Q: What does r²SCAN+rVV10 shifted to the HSE06 gap give for C8H12Cl2O4 [P21/c]?
A: The refractive index n for 589 nm light polarised at 36° to the c axis is 1.56, the refractive index for 589 nm light polarised parallel to the b-axis is 1.58 and the refractive index at 589 nm for light polarized at 47° to a is 1.67.

Task: estimate the r²SCAN+rVV10 shifted to the HSE06 gap result for SrPr2Se4 [I-42d].
Answer: index of refraction at 589 nm for light polarized perpendicular to the c-axis 3.01 and n (E ∥ c, λ = 589 nm) 3.00

Task: estimate the r²SCAN+rVV10 shifted to the HSE06 gap result for KLiThS3 [Cmcm].
Answer: index of refraction along a at a wavelength of 589 nm 2.36, refractive index for 589 nm light polarised parallel to the b-axis 2.16 and n (E ∥ c, λ = 589 nm) 2.30

Task: estimate the r²SCAN+U shifted to the HSE06 gap result for Tl3VF6 [R-3m].
Answer: index of refraction at 589 nm for light polarized perpendicular to the c-axis 1.76 and n (E ∥ c, λ = 589 nm) 1.74

Q: What does r²SCAN+rVV10 shifted to the HSE06 gap give for Tl2ScNpSe4 [P2/m]?
A: The refractive index for 589 nm light polarised parallel to the b-axis is 3.06, the refractive index at 589 nm for light polarized almost perpendicular to the bc plane is 3.00 and the refractive index n for 589 nm light polarised at 6° to the c axis is 3.29.

Task: estimate the r²SCAN shifted to the HSE06 gap with spin–orbit coupling result for Cs3AtCl2 [P-3m1].
Answer: index of refraction at 589 nm for light polarized perpendicular to the c-axis 1.72 and n (E ∥ c, λ = 589 nm) 1.74

Task: estimate the r²SCAN shifted to the HSE06 gap result for RbIF6 [R-3].
Answer: index of refraction at 589 nm for light polarized perpendicular to the c-axis 1.69 and n (E ∥ c, λ = 589 nm) 1.70

Task: estimate the r²SCAN+rVV10 shifted to the HSE06 gap result for Ca3BiP [R-3c].
Answer: index of refraction at 589 nm for light polarized perpendicular to the c-axis 4.08 and n (E ∥ c, λ = 589 nm) 3.83

Q: What does r²SCAN+U+rVV10 shifted to the HSE06 gap give for FeSeCl7 [P1]?
A: The index of refraction at 589 nm along a principal axis tilted 35° from b is 2.09, the refractive index n for 589 nm light polarised at 28° to the c axis is 2.11 and the refractive index at 589 nm for light polarized at 31° to a is 2.13.

Task: estimate the r²SCAN+rVV10 shifted to the HSE06 gap result for MgPTe3 [C2/m].
Answer: refractive index at 589 nm normal to the ab plane 3.02, refractive index for 589 nm light polarised parallel to the b-axis 3.80 and index of refraction along a at a wavelength of 589 nm 3.81

Task: estimate the r²SCAN shifted to the HSE06 gap result for Ra3SrBi2O9 [P-3m1].
Answer: index of refraction at 589 nm for light polarized perpendicular to the c-axis 2.46 and n (E ∥ c, λ = 589 nm) 2.38

Q: What does r²SCAN+U shifted to the HSE06 gap give for Sr2Cr2F10·H2O [Cmce]?
A: The index of refraction along a at a wavelength of 589 nm is 1.53, the refractive index for 589 nm light polarised parallel to the b-axis is 1.52 and the n (E ∥ c, λ = 589 nm) is 1.52.